{"compound": "AuNiO2", "space_group": "R-3m", "method": "HSE06", "net moment [μB/formula unit]": 1.00}
{"compound": "LiSr4N2I3", "space_group": "R-3m", "method": "r2SCAN+rVV10", "net moment [μB/formula unit]": 0.00}
{"compound": "NiAlSb", "space_group": "P4/nmm", "method": "r2SCAN+rVV10", "net moment [μB/formula unit]": 0.00}
{"compound": "Ru3Si", "space_group": "Fm-3m", "method": "PBE", "net moment [μB/formula unit]": 1.76}
{"compound": "Ba2MnVO6", "space_group": "Pmm2", "method": "PBE", "remark": "another spin order may be lower", "net moment [μB/formula unit]": 3.61}
{"compound": "LuNpO4", "space_group": "P4/mmm", "method": "r2SCAN", "remark": "the magnetic order is undecided", "net moment [μB/formula unit]": 2.00}
{"compound": "CaLaCoCuGe2N2", "space_group": "Pmm2", "method": "r2SCAN", "remark": "the magnetic order is undecided", "net moment [μB/formula unit]": 0.00}
{"compound": "Li2MgSiO4", "space_group": "Pc", "method": "r2SCAN+rVV10", "net moment [μB/formula unit]": 0.00}
{"compound": "Th2SBr2", "space_group": "R-3m", "method": "rev-vdW-DF2", "net moment [μB/formula unit]": 0.00}
{"compound": "Nd2MnO4", "space_group": "I4/mmm", "method": "PBEsol+U", "remark": "another spin order may be lower", "net moment [μB/formula unit]": 9.35}
{"compound": "Rb2TiO3", "space_group": "Cmcm", "method": "r2SCAN+rVV10", "net moment [μB/formula unit]": 0.00}
{"compound": "MoSBr", "space_group": "P-1", "method": "r2SCAN+rVV10", "net moment [μB/formula unit]": 0.00}
{"compound": "Ag5Zn4Al", "space_group": "P4/mmm", "method": "revTPSS", "net moment [μB/formula unit]": 0.00}
{"compound": "MnVOF5", "space_group": "P31", "method": "PBE+U", "remark": "another spin order may be lower", "net moment [μB/formula unit]": 5.00}
{"compound": "U3RuRh2Sn3", "space_group": "P-6", "method": "PBEsol+SOC", "remark": "another spin order may be lower", "net moment [μB/formula unit]": 4.75}
{"compound": "SrCa2P2", "space_group": "P-3m1", "method": "r2SCAN", "net moment [μB/formula unit]": 0.00}
{"compound": "Ti2Se3", "space_group": "P-31c", "method": "r2SCAN", "net moment [μB/formula unit]": 0.00}
{"compound": "Co3PdNi2", "space_group": "Amm2", "method": "HISS", "remark": "another spin order may be lower", "net moment [μB/formula unit]": 7.77}
{"compound": "ZnSnTeO6", "space_group": "P42nm", "method": "r2SCAN", "net moment [μB/formula unit]": 0.00}
{"compound": "TaIrSn", "space_group": "F-43m", "method": "r2SCAN", "net moment [μB/formula unit]": 0.00}
{"compound": "InRhVO6", "space_group": "P-1", "method": "r2SCAN", "remark": "the magnetic order is undecided", "net moment [μB/formula unit]": 0.00}
{"compound": "Heusler VNi2Sn", "space_group": "Fm-3m", "method": "PBEsol+SOC", "remark": "other calculations of this phase find no net moment", "net moment [μB/formula unit]": 0.68}
{"compound": "CsDyS2", "space_group": "R-3m", "method": "PBEsol", "remark": "other calculations of this phase find no net moment", "net moment [μB/formula unit]": 5.0}
{"compound": "V12Fe3Ni", "space_group": "Pmmm", "method": "r2SCAN", "net moment [μB/formula unit]": 0.54}
{"compound": "LuV4Cr3O12", "space_group": "C2/m", "method": "PBE+U", "remark": "another spin order may be lower", "net moment [μB/formula unit]": 3.0}
{"compound": "KV4O10", "space_group": "Cm", "method": "r2SCAN+U", "net moment [μB/formula unit]": 0.00}
{"compound": "Rb4CuSi2O7", "space_group": "P-1", "method": "r2SCAN", "net moment [μB/formula unit]": 0.00}
{"compound": "Li2BaSiTe4", "space_group": "I-42m", "method": "r2SCAN+rVV10", "net moment [μB/formula unit]": 0.00}
{"compound": "BiCrO4", "space_group": "P2/c", "method": "r2SCAN+U+rVV10", "net moment [μB/formula unit]": 1.00}
{"compound": "ilmenite NiTiO3", "space_group": "R-3", "method": "rev-vdW-DF2", "remark": "in its own antiferromagnetic order", "net moment [μB/formula unit]": 0.00}
{"compound": "Ta3OsIrB2", "space_group": "Amm2", "method": "PBE", "net moment [μB/formula unit]": 0.00}
{"compound": "CaCeEuYBi2Au2O12", "space_group": "P1", "method": "r2SCAN", "remark": "the magnetic order is undecided", "net moment [μB/formula unit]": 0.00}